Simulation summary

Within r²SCAN, Mn2Fe2IrPtAl2 [P-4m2] (remark: metallic, and in good metals electrons carry most of the heat) is found to have a Pugh's ratio B/G of 2.41, a longitudinal elastic wave velocity (v_l) of 4.95 km/s, a shear-wave speed c_s of 2.56 km/s, a Debye-averaged speed of sound of 2.87 km/s, a Debye temp. of 358 K and a minimal lattice thermal conductivity (k_min) of 0.99 W/mK.

Within r²SCAN, RaPtPoO6 [P312] is found to have an electron effective mass for density of states calculations of 1.2 m_0, an effective conduction band density of states (300 K) of 3.1e+19 per cm³, an energy of the next conduction band above the lowest one of 2.01 eV, a hole effective mass of 3.2 m_0, a m*_DOS,h of 6.1 m_0 and an effective density of states at the valence band edge at room temperature of 3.8e+20 per cm³.